{"compound": "In3Y5", "space_group": "P6_3/mcm", "system": "(10-10)-oriented surface", "method": "GGA-PBE", "surface energy [J/m²]": 1.00}
{"compound": "AlAgSeTe", "space_group": "Cc", "system": "(010)-oriented surface, 8.8 Å thick layer", "method": "GGA-PBE", "surface energy [J/m²]": 0.26}
{"compound": "D019 Cd3Mg", "space_group": "P6_3/mmc", "system": "(0001)-oriented surface, 12.6 Å thick layer", "method": "GGA-PBE", "surface energy [J/m²]": 0.34}
{"compound": "PdCaH", "space_group": "Cmcm", "system": "(041)-oriented surface", "method": "r2SCAN meta-GGA", "surface energy [J/m²]": 0.87}
{"compound": "β-NbON", "system": "(111)-oriented surface", "method": "r2SCAN meta-GGA", "surface energy [J/m²]": 1.40}
{"compound": "Cu2BaPAs", "space_group": "I4mm", "system": "(100)-oriented surface, 4.1 Å thick layer", "method": "WC", "remark": "doubtful: it includes the strain energy of another functional's geometry", "surface energy [J/m²]": 0.79}
{"compound": "pyrite-type MgF2", "system": "(001)-oriented surface, 7.5 Å thick layer", "method": "PET-OMAD-S (machine-learned potential)", "surface energy [J/m²]": 0.86}
{"compound": "Ti4MoN5", "space_group": "C2/m", "system": "(100) surface, 8.6 Å film", "method": "GGA-PBEsol", "surface energy [J/m²]": 2.96}